compound; space group; theory; spin splitting between the valence band edges [eV]; opposite-spin conduction band edge above the CBM [eV]
C₃₆H₄₂Cr; C2; r2SCAN+rVV10; 0.19; 0.02
YMn₃(BO₃)₄; R3; r2SCAN+U; 1.09; 2.39
strontium vanadium bromide Sr₃VBr₈; C222; r2SCAN+U+rVV10; 1.54; 0.46
Sr₆MnIn(BO₃)₆; P-1; r2SCAN+U; 0.85; 1.99
SrNiTi(PO₄)₃; R3; r2SCAN+U; 0.21; 2.26
CuN₄H₁₂I₄; C2/m; r2SCAN+U+rVV10; 0.10; 0.00
calcium nickel manganese oxide Ca₃NiMnO₆; R-3c; r2SCAN+U; 0.03; 0.31
cesium rubidium vanadium chloride CsRbV₂Cl₈; R-3; r2SCAN+U+rVV10; 1.75; 0.89